We ran r²SCAN+rVV10 on Cs2PdF6 (space group P-3m1) and found that its volume of the conventional unit cell (9 atoms) is 159.8 Å³.
When Ga3In3Lu2N8 (space group P3m1) is calculated with r2SCAN, the volume of the conventional unit cell is 228.0 Å³ and the number of formula units Z is 1.
When Be4Te3S (space group P-4m2) is calculated with r²SCAN+rVV10, the volume of the conventional unit cell is 161.8 Å³, the number of formula units Z is 1 and the volume per atom is 20.22 Å³.
We ran r²SCAN+U on NaNiS2O8 (space group C2/m) and found that its volume of the conventional unit cell is 287.0 Å³ and its number of formula units Z is 2.
We ran PBE on Mg2AsI (space group P3m1) and found that its volume of the conventional unit cell is 109.1 Å³ and its number of formula units Z is 1.
When LiGaSe2O8 (space group C2/m) is calculated with r2SCAN, the volume of the conventional unit cell (24 atoms) is 284.4 Å³ and the volume per atom is 11.85 Å³.
When D019 Fe3Sn (space group P63/mmc) is calculated with r2SCAN, the volume of the conventional unit cell is 113.4 Å³ and the number of formula units Z is 2.
When L10 ZnPt (space group P4/mmm) is calculated with PET-OMAD-S (machine-learned potential), the volume of the conventional unit cell (2 atoms) is 27.88 Å³ and the volume per atom is 13.94 Å³.
We ran r2SCAN on Zn4KP3 (space group P4/mmm) and found that its volume of the conventional unit cell (8 atoms) is 160.1 Å³ and its volume per atom is 20.01 Å³.
We ran PBEsol on SmCe (space group P4/mmm) and found that its volume of the conventional unit cell (Z = 1) is 54.27 Å³.
When TiLaAs2 (space group P2/m) is calculated with r²SCAN+rVV10, the volume of the conventional unit cell is 274.4 Å³, the number of formula units Z is 3 and the volume per atom is 22.87 Å³.
When MnYKO4 (space group Pbcm) is calculated with PBE+U, the volume of the conventional unit cell is 372.1 Å³ and the number of atoms in the cell is 28.
We ran PBEsol on BaPtTe (space group I41md) and found that its volume of the conventional unit cell is 337.4 Å³ and its number of formula units Z is 4.
We ran r2SCAN on Nb10ZnAl4 (space group P2/m) and found that its volume of the conventional unit cell is 254.7 Å³ and its number of atoms in the cell is 15.
We ran PBEsol on CaMgCd2Al2 (space group P-3m1) and found that its volume of the conventional unit cell is 129.9 Å³ and its number of formula units Z is 1.
When Mo2WV2 (space group R-3m) is calculated with SevenNet-l3i5 (machine-learned potential), the volume of the conventional unit cell (hexagonal axes) is 222.5 Å³, the number of atoms in the cell is 15 and the volume per atom is 14.83 Å³.
When ZnSe is calculated with rSCAN, the volume of the conventional unit cell is 181.8 Å³ and the number of atoms in the cell is 8.
We ran PBE on rutile ZnF2 (space group P4_2/mnm) and found that its volume of the conventional unit cell (Z = 2) is 73.09 Å³.
When Cu3PS4 (space group Pmn21) is calculated with PBEsol, the volume of the conventional unit cell (Z = 2) is 270.3 Å³ and the volume per atom is 16.89 Å³.
We ran r2SCAN on Al5Pt (space group P-3m1) and found that its volume of the conventional unit cell (6 atoms) is 94.23 Å³ and its volume per atom is 15.70 Å³.
We ran r²SCAN+rVV10 on TiK2S3 (space group C2/c) and found that its volume of the conventional unit cell (24 atoms) is 622.8 Å³ and its volume per atom is 25.95 Å³.
We ran MACE-MPA-0 (machine-learned potential) on OsMgO4 (space group P2/c) and found that its volume of the conventional unit cell is 133.8 Å³ and its number of formula units Z is 2.
When Tl2AgFeF6 (space group P4/m) is calculated with r²SCAN+U, the volume of the conventional unit cell (Z = 1) is 166.1 Å³.
We ran r2SCAN on SnNi2Tm (space group Fm-3m) and found that its volume of the conventional unit cell is 257.4 Å³ and its number of atoms in the cell is 16.
We ran PBE on Cd9Ni2Dy3 (space group Immm) and found that its volume of the conventional unit cell is 612.6 Å³ and its number of formula units Z is 2.
When MgHfNbAg (space group P4mm) is calculated with r2SCAN, the volume of the conventional unit cell is 76.28 Å³, the number of formula units Z is 1 and the volume per atom is 19.07 Å³.
We ran MACE-MPA-0 (machine-learned potential) on Pt8Fe2Mn (space group C2/m) and found that its volume of the conventional unit cell is 329.5 Å³ and its number of formula units Z is 2.
When BaCaHf2O6 (space group P4/mmm) is calculated with r2SCAN, the volume of the conventional unit cell is 139.5 Å³ and the number of formula units Z is 1.
We ran LDA on WSeTe (space group R3m) and found that its volume of the conventional unit cell (hexagonal axes) is 197.7 Å³ and its number of atoms in the cell is 9.
We ran r2SCAN on GaCu4La2Ge3 (space group P-4m2) and found that its volume of the conventional unit cell is 180.4 Å³ and its number of atoms in the cell is 10.
We ran HSE06 on Sb4N6Se (space group Pnnm) and found that its volume of the conventional unit cell (Z = 2) is 474.7 Å³.
When WTeCrO9 (space group P3m1) is calculated with PET-MAD-S 1.6 (machine-learned potential), the volume of the conventional unit cell (Z = 1) is 155.3 Å³.